Calculated properties

[r2SCAN meta-GGA] Cu2Na2Si4O11 [P-1]: phonon cut-off frequency ν_max = 1227 1/cm, highest LO phonon frequency at Γ = 1226 1/cm, average phonon wavenumber = 463 1/cm, Debye temperature θD from the average phonon frequency = 887 K, widest gap in the phonon density of states = 98 1/cm, zero-point vibrational energy = 86.0 meV/atom
[r²SCAN+rVV10] IrAuF6 [P-1]: phonon cut-off frequency ν_max = 641 1/cm, highest LO phonon frequency at Γ = 641 1/cm, average phonon wavenumber = 278 1/cm, Debye temperature θD from the average phonon frequency = 533 K, widest gap in the phonon density of states = 101 1/cm, zero-point vibrational energy = 51.7 meV/atom
[r²SCAN+U] MnZnSrF6 [P312]: phonon cut-off frequency ν_max = 456 1/cm, highest LO phonon frequency at Γ = 456 1/cm, average phonon wavenumber = 232 1/cm, Debye temperature θD from the average phonon frequency = 444 K, widest gap in the phonon density of states = 0 1/cm, zero-point vibrational energy = 43.1 meV/atom
[r²SCAN+rVV10] Rb2Ge2S5 [C2/c]: phonon cut-off frequency ν_max = 481 1/cm, highest LO phonon frequency at Γ = 481 1/cm, average phonon wavenumber = 190 1/cm, Debye temperature θD from the average phonon frequency = 364 K, widest gap in the phonon density of states = 130 1/cm, zero-point vibrational energy = 35.3 meV/atom
[r²SCAN+U] Ni3ZnO7 [R-3]: phonon cut-off frequency ν_max = 734 1/cm, highest LO phonon frequency at Γ = 725 1/cm, average phonon wavenumber = 448 1/cm, Debye temperature θD from the average phonon frequency = 859 K, widest gap in the phonon density of states = 38 1/cm, zero-point vibrational energy = 83.3 meV/atom
[r2SCAN meta-GGA] BaGe2F6 [C2/c]: phonon cut-off frequency ν_max = 580 1/cm, highest LO phonon frequency at Γ = 580 1/cm, average phonon wavenumber = 224 1/cm, Debye temperature θD from the average phonon frequency = 430 K, widest gap in the phonon density of states = 86 1/cm, zero-point vibrational energy = 41.7 meV/atom
[r²SCAN+rVV10] TaOF3 (tantalum oxytrifluoride) [Cmcm]: phonon cut-off frequency ν_max = 1060 1/cm, highest LO phonon frequency at Γ = 1060 1/cm, average phonon wavenumber = 323 1/cm, Debye temperature θD from the average phonon frequency = 620 K, widest gap in the phonon density of states = 75 1/cm, zero-point vibrational energy = 60.1 meV/atom
[r2SCAN meta-GGA] Ba3Te4O11 [P-1]: phonon cut-off frequency ν_max = 790 1/cm, highest LO phonon frequency at Γ = 790 1/cm, average phonon wavenumber = 289 1/cm, Debye temperature θD from the average phonon frequency = 553 K, widest gap in the phonon density of states = 117 1/cm, zero-point vibrational energy = 53.7 meV/atom
[r2SCAN meta-GGA] TiBe12 (titanium beryllide) [I4/mmm]: phonon cut-off frequency ν_max = 872 1/cm, average phonon wavenumber = 497 1/cm, Debye temperature θD from the average phonon frequency = 953 K, widest gap in the phonon density of states = 0 1/cm, zero-point vibrational energy = 92.4 meV/atom, constant-volume specific heat capacity at 298 K = 1.31 J/(g K)
[r2SCAN meta-GGA] TlCuAsO4 [C2/c]: phonon cut-off frequency ν_max = 890 1/cm, highest LO phonon frequency at Γ = 889 1/cm, average phonon wavenumber = 338 1/cm, Debye temperature θD from the average phonon frequency = 649 K, widest gap in the phonon density of states = 95 1/cm, zero-point vibrational energy = 62.9 meV/atom
[r²SCAN+rVV10] Sr6Si2NF [Fm-3m] (remark: has imaginary modes; may be too low, without LO-TO splitting): phonon cut-off frequency ν_max = 437 1/cm
[r²SCAN+rVV10] Cd3TeS2 [Fdd2]: phonon cut-off frequency ν_max = 294 1/cm, highest LO phonon frequency at Γ = 294 1/cm, average phonon wavenumber = 149 1/cm, Debye temperature θD from the average phonon frequency = 285 K, widest gap in the phonon density of states = 76 1/cm, zero-point vibrational energy = 27.6 meV/atom
[r2SCAN meta-GGA] Pt2CuS4 [P2/m]: phonon cut-off frequency ν_max = 399 1/cm, average phonon wavenumber = 233 1/cm, Debye temperature θD from the average phonon frequency = 446 K, widest gap in the phonon density of states = 35 1/cm, zero-point vibrational energy = 43.2 meV/atom, constant-volume specific heat capacity at 298 K = 0.266 J/(g K)
[r²SCAN+rVV10] ThAg2Cs2Se4 [C2/m]: phonon cut-off frequency ν_max = 196 1/cm, highest LO phonon frequency at Γ = 196 1/cm, average phonon wavenumber = 99 1/cm, Debye temperature θD from the average phonon frequency = 191 K, widest gap in the phonon density of states = 21 1/cm, zero-point vibrational energy = 18.5 meV/atom
[r2SCAN meta-GGA] InBa2SbO6 [Fm-3m]: phonon cut-off frequency ν_max = 750 1/cm, average phonon wavenumber = 291 1/cm, Debye temperature θD from the average phonon frequency = 558 K, widest gap in the phonon density of states = 71 1/cm, zero-point vibrational energy = 54.1 meV/atom, constant-volume specific heat capacity at 298 K = 0.339 J/(g K)
[r²SCAN+U] RbVH2P2O6 [Cmc2_1]: phonon cut-off frequency ν_max = 2556 1/cm, average phonon wavenumber = 615 1/cm, Debye temperature θD from the average phonon frequency = 1179 K, widest gap in the phonon density of states = 1259 1/cm, zero-point vibrational energy = 114.3 meV/atom, constant-volume specific heat capacity at 298 K = 0.612 J/(g K)